Simulation summary

We ran HSE06+D3(BJ) on Sn2NbSe3S3 (Cm, monoclinic) and found that its unit cell volume (18 atoms) is 406.0 Å³.
When IrMo (Pnma, orthorhombic) is calculated with PBEsol, the unit cell volume (Z = 8) is 233.0 Å³ and the volume per atom is 14.56 Å³.
When NaLaBi (I4/mmm) is calculated with MACE-MPA-0 (machine-learned potential), the unit cell volume is 432.3 Å³ and the number of atoms in the cell is 12.
We ran r2SCAN on NiCoLi4N2 (P6/mmm, hexagonal) and found that its unit cell volume (8 atoms) is 86.16 Å³.
We ran Stillinger-Weber (force field) on ordered ZnS0.6Se0.4 (R3m, rhombohedral) and found that its unit cell volume (hexagonal axes, 30 atoms) is 630.5 Å³.
When RbKCa2P2 (P4mm) is calculated with r2SCAN, the unit cell volume (6 atoms) is 193.4 Å³ and the volume per atom is 32.23 Å³.
When Cr4CoIr3C2 (Cm) is calculated with SevenNet-l3i5 (machine-learned potential), the unit cell volume is 225.2 Å³ and the number of atoms in the cell is 20.
When TaAu3Te4 (P-43m, cubic) is calculated with PBEsol, the unit cell volume (Z = 1) is 238.1 Å³.
When Ni2Co3 (C2/m, monoclinic) is calculated with PET-OMat-S (machine-learned potential), the unit cell volume (Z = 2) is 108.0 Å³.
When Mg3O2Te (P-3m1, trigonal) is calculated with SevenNet-0 (machine-learned potential) (remark: doubtful: it relaxed to a cell whose proportions differ from the given one's by over 8%), the unit cell volume is 88.80 Å³ and the number of formula units Z is 1.
When BiTlSeBr2 (Pnma, orthorhombic) is calculated with r2SCAN+rVV10, the unit cell volume (20 atoms) is 629.8 Å³.
We ran LAK on SrO3 (Aea2, orthorhombic) and found that its unit cell volume is 231.2 Å³ and its number of atoms in the cell is 16.
When ScCu4Ga (F-43m) is calculated with HSE06, the unit cell volume (24 atoms) is 335.1 Å³ and the volume per atom is 13.96 Å³.
When Rh3VZr2 (Immm, orthorhombic) is calculated with r2SCAN, the unit cell volume (Z = 2) is 200.0 Å³.
We ran PBE+D3(BJ) on MoReS2Te2 (P3m1, trigonal) and found that its unit cell volume (6 atoms) is 119.3 Å³.
When Ag5In3Sn4 (Pmm2) is calculated with PBEsol, the unit cell volume (Z = 1) is 258.3 Å³.
When KBaRu2O6 (Pmmm) is calculated with r2SCAN (remark: doubtful), the unit cell volume (Z = 1) is 124.6 Å³.
When LiZrIrSn (P4/nmm) is calculated with PET-OMAD-S (machine-learned potential), the unit cell volume is 137.7 Å³, the number of formula units Z is 2 and the volume per atom is 17.21 Å³.
We ran PBEsol on LaPt5 (Cmmm) and found that its unit cell volume (Z = 2) is 219.0 Å³ and its volume per atom is 18.25 Å³.
We ran HSEsol on GaZr2C MAX phase and found that its unit cell volume is 132.6 Å³, its number of formula units Z is 2 and its volume per atom is 16.57 Å³.
When Sn4AgPd2 (R-3m, rhombohedral) is calculated with r2SCAN+D3(BJ), the unit cell volume (hexagonal axes, 21 atoms) is 454.6 Å³.
When CsCl-type LiHg (Pm-3m) is calculated with PBEsol (remark: doubtful), the unit cell volume is 35.27 Å³ and the number of atoms in the cell is 2.
When Fe3CuS5 (P1, triclinic) is calculated with r2SCAN, the unit cell volume (Z = 1) is 177.8 Å³.
When TeSe2 (P2_1/c, monoclinic) is calculated with r2SCAN+rVV10, the unit cell volume is 359.9 Å³ and the number of atoms in the cell is 12.